According to r2SCAN, the Ba–Fe antisite pair in Ba₃FeN₃ (P6₃/m) (charge: 0) (remark: ends as another defect, in which an exchanged atom lies far from the site that it was given) has a site-exchange energy for two neighboring atoms of 4.77 eV.
According to r2SCAN, the B–Mn antisite pair in MnB (Cmcm) (charge: 0) (remark: ends as another defect, in which an exchanged atom lies far from the site that it was given) has a site-exchange energy for two neighboring atoms of 6.16 eV.
According to r2SCAN, the Ir–Si antisite pair in ThCr2Si2-type YIr₂Si₂ (charge: 0) has a site-exchange energy for two neighboring atoms of 3.40 eV.
According to r2SCAN+rVV10, the Fe–Se antisite pair in tetragonal FeSe (charge: 0) (remark: ends as another defect, in which an exchanged atom lies far from the site that it was given) has a site-exchange energy for two neighboring atoms of 5.45 eV.
At the r2SCAN level, the Ba–Nb antisite pair in BaNb₄O₆ (P4/mmm) (charge: 0) (remark: ends as another defect, in which an exchanged atom lies far from the site that it was given) shows a site-exchange energy for two neighboring atoms of 7.05 eV.
According to r2SCAN, Rh and Si on each other's sites in Rh3Si4 (Pnma) (charge: 0) has a site-exchange energy for two neighboring atoms of 1.37 eV.
According to r2SCAN, the Be–Ge antisite pair in chalcopyrite BeGeP₂ (charge: 0) has a site-exchange energy for two neighboring atoms of 1.00 eV.
According to r2SCAN, the Cu–Ti antisite pair in quadruple perovskite CaCu₃Ti₄O₁₂ (charge: 0) has a site-exchange energy for two neighboring atoms of 1.24 eV.
At the r2SCAN level, the Ba–Nb antisite pair in Ba₄Nb₁₄O₂₃ (Cmmm) (charge: 0) (remark: ends as another defect, in which an exchanged atom lies far from the site that it was given) shows a site-exchange energy for two neighboring atoms of 7.52 eV.
According to r2SCAN, the O–S antisite pair in Bi₂O₂(SO₄) (C2/c) (charge: 0) (remark: ends as another defect, in which an exchanged atom lies far from the site that it was given) has a site-exchange energy for two neighboring atoms of 11.21 eV.
According to r2SCAN+U, V and Zn on each other's sites in ZnV3O8 (Iba2) (charge: 0) has a site-exchange energy for two neighboring atoms of 0.14 eV.
According to r2SCAN, the Nb–Zn antisite pair in Ba₃ZnNb₂O₉ (P3̄m1) (charge: 0) has a site-exchange energy for two neighboring atoms of 1.20 eV.
According to r2SCAN, Ag and Ni on each other's sites in Ba2Ag2NiO2Se2 (I4/mmm) (charge: 0) has a site-exchange energy for two neighboring atoms of 0.94 eV.
At the r2SCAN level, the Sr–Zn antisite pair in Sr₄Zn₃F₁₄ (P6̄2m) (charge: 0) (remark: Another defect let the crystal relax to a form that is 2 meV per atom lower, so the crystal is unstable at 0 K, and these numbers are for the undistorted form) shows a site-exchange energy for two neighboring atoms of 1.91 eV.
According to r2SCAN, the Au–Zr antisite pair in ZrAu₄ (Pnma) (charge: 0) has a site-exchange energy for two neighboring atoms of 1.36 eV.
At the r2SCAN+rVV10 level, the Cd–Mg antisite pair in ordered Mg₀.₅Cd₀.₅Te (I4̄2d) (charge: 0) shows a site-exchange energy for two neighboring atoms of 0.00 eV.
According to r2SCAN, the Co–Fe antisite pair in Heusler Co₂FeGe (charge: 0) has a site-exchange energy for two neighboring atoms of 0.90 eV.
At the r2SCAN level, the Si–V antisite pair in hexagonal VSi₂ (charge: 0) shows a site-exchange energy for two neighboring atoms of 4.19 eV.